Calculated properties

Formula  Symmetry  Case  Theory  Result  measured
Pd<sub>2</sub>CsF<sub>5</sub>  Imma  -  r²SCAN  calculated min. direct gap 0.99 eV  -
InTlTe<sub>2</sub>  I-4m2  -  HSE06  calculated min. direct gap 1.40 eV  -
Cr<sub>3</sub>Co<sub>2</sub>O<sub>12</sub>  C222  -  r²SCAN+U  calculated min. direct gap 0.76 eV  -
CaSO4  I222  -  PBE0  calculated min. direct gap 8.51 eV; crystal density 2.66 g/cm3  CaSO4 (Cmcm): density = 2.96 g/cm³ (anhydrous)
LiNa<sub>2</sub>BO<sub>3</sub>  P-1  -  r²SCAN  calculated min. direct gap 4.51 eV  -
monoclinic VO<sub>2</sub>  P2<sub>1</sub>/c  -  r²SCAN+U  calculated min. direct gap 0.73 eV  -
KOsO4  I41/a  -  HSE06  calculated min. direct gap 1.63 eV; crystal density 4.55 g/cm3  -
PO<sub>2</sub>Cl<sub>3</sub>  P2<sub>1</sub>  -  r²SCAN+D4  calculated min. direct gap 4.00 eV  -
PtZnO<sub>3</sub>  R-3  -  HSE06  calculated min. direct gap 3.46 eV  -
Sr2IrNbO6  I4/m  -  HSE06  calculated min. direct gap 2.60 eV  -
ZnLi<sub>2</sub>S<sub>2</sub>  P3m1  -  r²SCANh  calculated min. direct gap 3.40 eV; crystal density 2.89 g/cm3  -
Na2S  P3m1  -  HSE06  calculated min. direct gap 3.34 eV  -
RbGaSnTe4  I222  no spin  r²SCAN+rVV10  calculated min. direct gap 0.76 eV  -
half-Heusler CoTiAs  -  -  HSE06  calculated min. direct gap 2.70 eV  -
OsLa<sub>2</sub>LiO<sub>6</sub>  C2/m  -  HSE06  calculated min. direct gap 2.60 eV; crystal density 7.74 g/cm3  -
NaBF4  I-42m  -  r²SCAN  calculated min. direct gap 9.58 eV  -